{"formula": "Nd₂Cu₂Cd", "sg": "Cmmm, No. 65", "xc": "r2SCAN", "vibrational entropy (50 K) [J/(mol K)]": 41.0, "vibrational entropy (100 K) [J/(mol K)]": 101.5, "vibrational entropy (200 K) [J/(mol K)]": 179.5, "vibrational entropy (298 K) [J/(mol K)]": 228.0, "vibrational entropy (600 K) [J/(mol K)]": 314.0, "vibrational entropy (1000 K) [J/(mol K)]": 377.5}